Calculated properties

At the HSE06 level, In2SnO5 (space group Pnma) shows a unit cell volume (32 atoms) of 400.0 Å³ and a volume per atom of 12.50 Å³.
At the r2SCAN level, Mg2ZnGa8 (space group P4/mmm) shows a unit cell volume of 196.9 Å³ and a number of formula units Z of 1.
According to PET-OMat-S (machine-learned potential), rutile MgF2 has a unit cell volume (Z = 2) of 68.16 Å³.
According to PBEsol, ZrCuAl2 (space group P4/mmm) has a volume of the unit cell (4 atoms) of 63.82 Å³.
According to r2SCAN, CaCuPtGe2 (space group I-4m2, no. 119) has a cell volume V (10 atoms) of 181.2 Å³.
At the mBEEF level, TaCo2Al (space group Fm-3m, no. 225) shows a cell volume (16 atoms) of 203.9 Å³ and a volume per atom of 12.74 Å³.
At the r2SCAN level, KAg2PSe4 (space group I-42m) shows a unit cell volume of 416.8 Å³ and a number of formula units Z of 2.
According to PET-OMat-S+D3(BJ) (machine-learned potential), Cu2MgCl4 (space group Aem2, no. 39) has a cell volume (28 atoms) of 596.6 Å³.
According to r2SCAN+U+rVV10, KCaTiCl6 (space group C2/c, no. 15) has a unit cell volume (36 atoms) of 1023 Å³.
According to r2SCAN, Tm3Ru2Ge3 (space group Cmcm, no. 63) has a unit cell volume of 615.7 Å³ and a number of atoms in the cell of 32.
According to SOGGA, Zr2TiRh (space group P4/mmm, no. 123) has a volume of the conventional unit cell (4 atoms) of 72.47 Å³.
At the r2SCAN level, NaCuH2S2 (space group Pccm) shows a unit cell volume of 195.6 Å³, a number of formula units Z of 2 and a volume per atom of 16.30 Å³.
At the r2SCAN level, ScNi2Zn3 (space group P6/mmm, no. 191) shows a unit-cell volume of 257.2 Å³ and a number of atoms in the cell of 18.
According to PBEsol, Sc5RuPd4 (space group P4/mmm, no. 123) has a volume of the conventional unit cell (10 atoms) of 170.8 Å³.
At the PBEsol level, KAg2SbS3 (space group P-1) shows a volume of the unit cell (Z = 4) of 670.9 Å³.
According to PBE+D3, K2Au2SnS4 (space group P-1) has a volume of the unit cell of 476.6 Å³ and a number of atoms in the cell of 18.
According to r2SCAN+rVV10, GaGe2SbSe5 (space group P3m1, no. 156) has a unit-cell volume (9 atoms) of 216.0 Å³.
At the MACE-MPA-0 (machine-learned potential) level, WPt (space group Amm2, no. 38) shows a conventional cell volume (Z = 6) of 186.2 Å³.
According to r2SCAN+rVV10, LaAlSi2 (space group P-3m1) has a cell volume of 172.6 Å³, a number of formula units Z of 2 and a volume per atom of 21.57 Å³.
According to optB86b-vdW, Ti3MoWAl (space group I4/mmm, no. 139) has a volume of the conventional unit cell of 381.5 Å³ and a number of formula units Z of 4.
According to PBEsol, perovskite GdVO3 (remark: not the ground state) has a volume of the conventional unit cell (Z = 4) of 222.9 Å³.
According to LDA, MoO3 (space group Cmcm, no. 63) has a unit cell volume of 189.3 Å³, a number of atoms in the cell of 16 and a volume per atom of 11.83 Å³.
According to vdW-DF2, MgCu2 Laves phase has a unit cell volume of 375.4 Å³ and a number of formula units Z of 8.
At the r2SCAN+rVV10 level, BaIn2Se2 (space group R-3m, no. 166) shows a cell volume (hexagonal axes, Z = 3) of 466.8 Å³ and a volume per atom of 31.12 Å³.
At the PBE+D3(BJ) level, MoVS2Te2 (space group P3m1, no. 156) shows a cell volume V of 122.3 Å³ and a number of atoms in the cell of 6.
According to SevenNet-l3i5 (machine-learned potential), SnSiO4 (space group Pmn2_1, no. 31) has a unit cell volume of 122.3 Å³ and a number of atoms in the cell of 12.
At the PBE level, BiIn2GaS6 (space group R3, no. 146) shows a volume of the unit cell (hexagonal axes) of 694.1 Å³ and a number of atoms in the cell of 30.
At the r2SCAN level, W31N48 (space group C2, no. 5) shows a cell volume of 1735 Å³ and a number of formula units Z of 2.
At the rVV10 level, Hg2SbI2 (space group P-1, no. 2) shows a unit-cell volume of 364.1 Å³ and a number of atoms in the cell of 10.
According to rev-vdW-DF2, MgSn2O3 (space group P4/nmm, no. 129) has a volume of the conventional unit cell of 211.5 Å³, a number of atoms in the cell of 12 and a volume per atom of 17.62 Å³.
According to r2SCAN, La3HfGe2As3 (space group P6_3/mcm, no. 193) has a unit-cell volume of 435.1 Å³ and a number of atoms in the cell of 18.
At the r2SCAN level, Sc2Ir3Ga (space group P63/mmc) shows a unit cell volume of 196.4 Å³ and a number of atoms in the cell of 12.